DFT results

Calculations on marcasite-type FeSe2 (Pnnm) with PBE0 yield a unit cell volume (6 atoms) of 99.30 Å³.
Calculations on AgFeF3 (Pnma) with PBE+U yield a conventional cell volume of 272.8 Å³ and a number of atoms in the cell of 20.
With r2SCAN, we obtain for Sc4O (P2/m) a cell volume V (Z = 1) of 96.15 Å³.
With r2SCAN, we obtain for orthorhombic AlMgNO (Pca2₁, no. 29) a unit cell volume (Z = 4) of 177.8 Å³ and a volume per atom of 11.11 Å³.
Calculations on alpha-Sn (Fd-3m) with r2SCAN yield a conventional cell volume of 282.9 Å³, a number of atoms in the cell of 8 and a volume per atom of 35.37 Å³.
Calculations on Zr4N2SbS (P-6m2) with r2SCAN yield a unit cell volume (8 atoms) of 129.7 Å³.
With SevenNet-l3i5 (machine-learned potential), we obtain for rhombohedral Al₃GaO₆ (R3, no. 146) a volume of the conventional unit cell (hexagonal axes) of 271.9 Å³ and a number of atoms in the cell of 30.
With PBEsol, we obtain for lead chlorapatite (Pb₅(PO₄)₃Cl) a conventional cell volume (42 atoms) of 628.7 Å³.
With PBEsol, we obtain for rhombohedral Li₂O₆SiTe (R3, no. 146) a unit-cell volume (hexagonal axes, 30 atoms) of 298.0 Å³.
Calculations on rhombohedral AgInSe₂ (silver indium selenide) (R3̄m, no. 166) with r2SCAN yield a unit cell volume (hexagonal axes, Z = 3) of 270.7 Å³.
With MEAM (force field), we obtain for tetragonal Pt₈Ti (I4/mmm, no. 139) a unit cell volume of 272.9 Å³, a number of atoms in the cell of 18 and a volume per atom of 15.16 Å³.
Calculations on monoclinic GeO₂Sn (Pc, no. 7) with rev-vdW-DF2 yield a volume of the unit cell of 142.6 Å³, a number of atoms in the cell of 8 and a volume per atom of 17.82 Å³.
With PET-OMat-S+D3(BJ) (machine-learned potential), we obtain for zinc-blende GaP (F-43m) a cell volume (8 atoms) of 161.4 Å³.
Calculations on B1 lanthanum phosphide with r²SCAN+rVV10 yield a unit-cell volume of 221.5 Å³ and a number of atoms in the cell of 8.
With SevenNet-0 (machine-learned potential), we obtain for rhombohedral Al₃CrGa (R3̄m, no. 166) a unit cell volume (hexagonal axes, 15 atoms) of 267.4 Å³.
Calculations on Y3Th2Si3 (P63/mcm) with r2SCAN yield a volume of the unit cell (16 atoms) of 415.7 Å³ and a volume per atom of 25.98 Å³.
With r2SCAN, we obtain for LuIn2Ga2N5 (Immm) a conventional cell volume (Z = 2) of 231.8 Å³ and a volume per atom of 11.59 Å³.
Calculations on tetragonal AsCuIn₂Te₂ (I4̄m2, no. 119) with r²SCAN+rVV10 yield a conventional cell volume of 351.1 Å³, a number of atoms in the cell of 12 and a volume per atom of 29.26 Å³.
Calculations on hexagonal FeN₃Sr₃ (P6₃/m, no. 176) with PBEsol yield a unit cell volume of 257.7 Å³, a number of atoms in the cell of 14 and a volume per atom of 18.41 Å³.
Calculations on trigonal MoN₄Nb₂Zr (P3m1, no. 156) with PET-OMat-S (machine-learned potential) yield a unit cell volume of 89.43 Å³ and a number of formula units Z of 1.
With r²SCAN+D4, we obtain for silver subfluoride (Ag2F) (P-3m1) a volume of the conventional unit cell (Z = 1) of 43.83 Å³.
Calculations on cubic CdY (Pm3̄m, no. 221) with r2SCAN yield a cell volume of 52.18 Å³ and a number of formula units Z of 1.
With r2SCAN, we obtain for cubic Fe₃MgO₄ (Pm3̄m, no. 221) a conventional cell volume of 77.21 Å³ and a number of atoms in the cell of 8.
Calculations on cubic Al₄P₃Sb (P4̄3m, no. 215) with PBE+D3(BJ) yield a cell volume of 177.5 Å³, a number of formula units Z of 1 and a volume per atom of 22.19 Å³.
Calculations on hexagonal GePbSn₂ (P6̄m2, no. 187) with PBEsol yield a unit cell volume of 264.6 Å³ and a number of atoms in the cell of 8.
Calculations on cubic KORb (F4̄3m, no. 216) with HSE06 yield a volume of the unit cell (12 atoms) of 287.3 Å³.
Calculations on trigonal Al₄As₃Sb (P3m1, no. 156) with LDA yield a unit cell volume of 190.1 Å³, a number of formula units Z of 1 and a volume per atom of 23.77 Å³.
With LDA, we obtain for hexagonal HgPd₃ (P6₃/mmc, no. 194) a unit cell volume (Z = 2) of 122.0 Å³.
Calculations on GaAl7O12 (R-3) with r2SCAN yield a unit cell volume (hexagonal axes) of 1037 Å³ and a number of formula units Z of 6.
With r2SCAN, we obtain for trigonal AlO₆TaTi (P321, no. 150) a unit cell volume of 272.2 Å³ and a number of formula units Z of 3.
Calculations on rocksalt strontium telluride (Fm3̄m, no. 225) with LDA yield a unit cell volume of 277.8 Å³, a number of formula units Z of 4 and a volume per atom of 34.73 Å³.
With r2SCAN, we obtain for monoclinic manganese thiogallate a cell volume V (84 atoms) of 1762 Å³.